{"compound": "Co₂MgSc₆", "space_group": "Immm", "method": "r2SCAN", "remark": "metallic, and in good metals electrons carry most of the heat", "B/G ratio": 2.73, "vl [km/s]": 5.14, "shear sound velocity [km/s]": 2.55, "average acoustic velocity [km/s]": 2.86, "Debye temperature [K]": 311, "theoretical minimum κL [W/(m·K)]": 0.76}